Calculated properties

formula	symmetry	theory	result
Ba4Au3Si20	Pm-3n	r2SCAN	energy above hull 0.0 meV/atom; cohesive energy 4.46 eV/atom; states at Fermi level 0.36 per eV per atom; unenhanced Sommerfeld coefficient 22.9 mJ/(mol K²); density 4.94 g/cm³; formation energy with spin-orbit coupling -0.335 eV/atom
As2InZn2	P-3m1	r2SCAN	energy above hull 90 meV/atom; cohesive energy 2.39 eV/atom; states at Fermi level 0.23 per eV per atom; unenhanced Sommerfeld coefficient 2.75 mJ/(mol K²); density 6.33 g/cm³